tetragonal HfAu8 in I4/mmm, no. 139 / r²SCAN / heat of formation -0.18 eV atom⁻¹
monoclinic Sr4SeS3 in C2/m, no. 12, T = 300 K / r2SCAN+rVV10 / lattice thermal conductivity κ_L in the a direction 7.5 W m-1 K-1 / b-direction phonon thermal conductivity k_ph 8.1 W m-1 K-1 / c-axis lattice thermal conductivity 6.8 W m-1 K-1
tetragonal Mg3WPt12 in P4/mmm, no. 123 / r²SCAN / density of states N(E) averaged over approximately E_F ± 0.4 eV 0.642 states/eV per atom
tetragonal Li2TlI3 in P-4m2, no. 115, P = 4 GPa / r²SCAN / cell volume per atom 29.5 Å3/atom
orthorhombic YSc3Rh in Pmmn, no. 59 / r²SCAN / L* (CIELAB colour) 76 / a* 0.00 / color parameter b* 8 / CIE 1976 a,b chroma 8
monoclinic BaGeS3 in P21/c, no. 14 / r2SCAN+rVV10 / Ge quadrupolar coupling constant C_Q (absolute value) 44.5 MHz / highest nuclear quadrupole resonance frequency of germanium 7.00 MHz
orthorhombic Cs2ZnTiSe4 in Fddd, no. 70 / r2SCAN+rVV10 / effective electron mass in the a direction 1.2 mₑ / conduction-band effective mass along c 3.9 mₑ / effective mass of electrons along the crystallographic b axis 5.8 mₑ
orthorhombic La2IrZn in Amm2, no. 38 / r²SCAN / single-crystal elastic constant C11 80.3 GPa / single-crystal elastic constant C12 49.3 GPa / single-crystal elastic constant C13 37.4 GPa / single-crystal elastic constant C22 90.9 GPa / single-crystal elastic constant C23 47.9 GPa / single-crystal elastic constant C33 57.9 GPa
Li4WO5 in P-1, O vacancy, site 2i at 0.28 0.01 0.25, in the growth that favours it most / r2SCAN with HSE06 band edges (remark: further charges may be stable) / defect formation energy at mid-gap -0.71 eV
rhombohedral La5BiSb4 in R-3m, no. 166 / r2SCAN+rVV10 / fraction of incident sunlight absorbed by an opaque specimen 61 % / T_vis of a 10 nm film 38 % / hyperbolic bandwidth 0.00 eV / mean imaginary dielectric constant ε₂ due to interband transitions at wavelengths of 800 to 2500 nm 11
Ga2TeSe2 in I41md / r2SCAN+rVV10 / 1D u_rms(Ga) at 298 K 0.117 Å / 1D u_rms(Te) at 298 K 0.148 Å / 1D u_rms(Se) at 298 K 0.113 Å
monoclinic Cs2Li2CaI6 in C2/m, no. 12 / r2SCAN+rVV10 / energy above hull (E_hull) 65 meV atom⁻¹ / E_coh per atom 3.04 eV atom⁻¹ / mass per unit volume 3.75 g/cm3 / spin-orbit-corrected formation energy per atom -1.589 eV atom⁻¹
monoclinic Ba3Sc2Sb4 in C2/m, no. 12 / r2SCAN+rVV10 / V_zz(Sc) -2.64 ×10²¹ V/m² / asymmetry parameter of the electric field gradient at Sc 0.27 / Sc quadrupolar coupling constant C_Q (absolute value) 14.0 MHz / highest nuclear quadrupole resonance frequency of scandium 2.99 MHz
orthorhombic BaErAgSe3 in Cmcm, no. 63 / r2SCAN and r2SCAN+rVV10 / high-frequency dielectric constant ε_∞ 6.61 / ionic dielectric constant ε_ion 8.86 / real part of the refractive index 2.57 / linear birefringence 0.138 / reflectance R (hν < E_g) 0.194 / electronic polarizability α_e 24.5 Å³ per formula unit
cubic Au (111)/cubic BeS (110) interface / r2SCAN+rVV10 / minimum distance across the interface d_min 2.52 Å / interface dipole 0.501 eV
rutile tin dioxide, H-for-O substitution / HSE (remark: further charges may be stable) / (+/0) thermodynamic transition level below the conduction band edge 0.03 eV; vs experiment: SnO2 (P42/mnm): defect level below the conduction band = 50 meV (for H, donor, activation energy, seen after H2 exposure)